LuAgMg4S6 in Fddd, temperature: 300 by Boltzmann equation in PET-MAD, on a structure that the potential relaxed and DFT didn't -> τ_4ph⁻¹/τ_tot⁻¹ for heat-carrying phonons at room temperature (machine-learned potential, Boltzmann equation) 13.0 %, Λ_50 at room temperature (phonon BTE, MLIP) 12.2 nm, lattice thermal conductivity along the a axis at room temperature from the Boltzmann transport equation with a machine learning interatomic potential 1.58 W/(m·K), κ_ph,b (300 K, MLIP + BTE) 1.20 W/(m·K), lattice contribution to the c-axis thermal conductivity at room temperature from Boltzmann transport theory with a machine learning potential (MLP) 1.68 W/(m·K)